DFT results

Ac<sub>2</sub>Ti<sub>3</sub>O<sub>9</sub> (space group Cmmm, #65) / r2SCAN meta-GGA / volume of the unit cell (Z = 4): 724.6 Å³
MgZn<sub>2</sub>Se<sub>3</sub> (space group P-3m1, #164) / r2SCAN meta-GGA / volume of the unit cell: 116.2 Å³ / number of atoms in the cell: 6
ScSbO<sub>3</sub> (space group R3m, #160) / r2SCAN meta-GGA / cell volume V (hexagonal axes, 15 atoms): 222.8 Å³ / volume per atom: 14.86 Å³
LaIr<sub>2</sub>P<sub>2</sub> (space group P4/nmm, #129) / r2SCAN meta-GGA / volume of the unit cell (Z = 2): 169.9 Å³ / volume per atom: 16.99 Å³